Formula  Symmetry  Method  Remark  Result
potassium cobalt sulfide K2CoS2  Ibam, no. 72  r2SCAN+rVV10 and HSE06  -  ε∞ 3.77; ionic contribution to the dielectric constant 3.11; refr. index 1.94; birefringence Δn 0.251; reflectance R (hν < Eg) 0.103; electronic dipole polarizability 14.4 Å³ per formula unit
Tb2O2S  P-3m1  DFT (r2SCAN)  -  ε∞ 4.80; ionic contribution to the dielectric constant 8.24; refr. index 2.19; birefringence Δn 0.008; reflectance R (hν < Eg) 0.139; electronic dipole polarizability 11.1 Å³ per formula unit
mercury indium protactinium bromide HgIn2PaBr6  C2, no. 5  r2SCAN+rVV10 shifted to the HSE06 gap  -  ε∞ 21.6; long-wavelength birefringence 5.148; optical anisotropy Δn (589 nm) 2.055; optical absorption edge at 1 μm⁻¹ (direct transitions only) 0.60 eV; calculated absorption onset relative to the band gap 0.07 eV
Sn6SiO8  P63mc, no. 186  hybrid DFT (HSE06)  -  ε∞ 4.92; refr. index 2.22; birefringence Δn 0.030; reflectance R (hν < Eg) 0.143; electronic dipole polarizability 37.2 Å³ per formula unit
lithium osmium fluoride LiOsF6  R-3, no. 148  r2SCAN and HSE06  -  ε∞ 2.33; ionic contribution to the dielectric constant 3.03; refr. index 1.53; birefringence Δn 0.003; reflectance R (hν < Eg) 0.043; electronic dipole polarizability 7.33 Å³ per formula unit
palladium tin fluoride PdSnF6  R-3, no. 148  r2SCAN and HSE06  -  ε∞ 2.42; ionic contribution to the dielectric constant 2.72; refr. index 1.56; birefringence Δn 0.033; reflectance R (hν < Eg) 0.047; electronic dipole polarizability 8.67 Å³ per formula unit
VAlAsO6  P42nm, no. 102  r2SCAN+U and HSE06  -  ε∞ 4.82; ionic contribution to the dielectric constant 16.0; refr. index 2.20; birefringence Δn 0.146; reflectance R (hν < Eg) 0.140; electronic dipole polarizability 11.1 Å³ per formula unit
calcium vanadium oxide Ca2VO4  P21/c, no. 14  r2SCAN+U and HSE06  has imaginary modes  ε∞ 3.62; refr. index 1.90; birefringence Δn 0.103; reflectance R (hν < Eg) 0.097; electronic dipole polarizability 10.3 Å³ per formula unit; highest infrared-active longitudinal optical mode frequency 895 cm⁻¹
magnesium nickel oxide MgNiO2  R-3m, no. 166  r2SCAN+U and HSE06  -  ε∞ 3.77; ionic contribution to the dielectric constant 6.63; refr. index 1.94; birefringence Δn 0.029; reflectance R (hν < Eg) 0.103; electronic dipole polarizability 4.23 Å³ per formula unit
Zn3Ta2O8  C2/c  hybrid DFT (HSE06)  -  ε∞ 3.84; minimum optical phonon frequency at q = 0 72 cm⁻¹; max. Gamma-point phonon frequency (incl. LO/TO splitting) 834 cm⁻¹
Ba2V3O9  P21  hybrid DFT (HSE06)  -  ε∞ 3.60; refr. index 1.90; birefringence Δn 0.097; reflectance R (hν < Eg) 0.096; electronic dipole polarizability 23.2 Å³ per formula unit
gadolinium lutetium oxide GdLuO3  Pnma, no. 62  r2SCAN and HSE06  -  ε∞ 4.02; refr. index 2.01; birefringence Δn 0.056; reflectance R (hν < Eg) 0.112; electronic dipole polarizability 8.23 Å³ per formula unit; highest infrared-active longitudinal optical mode frequency 644 cm⁻¹